- Mg₄Sn₃ in Immm: PET-OMat-S (machine-learned potential) formation enthalpy -0.1 eV/atom
- Sr₆Ca₁₂Mg in R3̄: DFT (r2SCAN) formation enthalpy 0.1 eV/atom